Calculated properties

r2SCAN gives PdMgO2 in R-3m a cell volume V (hexagonal axes, Z = 3) of 125.0 Å³ and a volume per atom of 10.41 Å³.
r²SCAN+U predicts that Be4Al5V3O16 in P21/m has a cell volume V of 485.0 Å³ and a number of atoms in the cell of 56.